We ran DFT (r2SCAN) on beta-tantalum oxynitride (P2₁/c, #14) and found that its mean linear thermal expansion (1000 K) is 5.9 ppm/K and its mean linear thermal expansion (1300 K) is 6.0 ppm/K.

We ran DFT (r2SCAN) on monocalcium aluminate (CaAl₂O₄) (P2₁/m, #11) and found that its mean linear thermal expansion (1000 K) is 10.4 ppm/K and its mean linear thermal expansion (1300 K) is 10.6 ppm/K.